{"formula": "Sr2Sn3O8", "sg": "C2/m", "case": "Mössbauer signal from 119Sn nuclei", "xc": "DFT-r2SCAN", "mean IS (vs. CaSnO3 or SnO2) [mm/s]": 0.23}
{"formula": "Ba2Pt3AuSn4", "sg": "P-4m2", "case": "Mössbauer signal from 119Sn nuclei", "xc": "DFT-r2SCAN", "mean IS (vs. CaSnO3 or SnO2) [mm/s]": 1.85}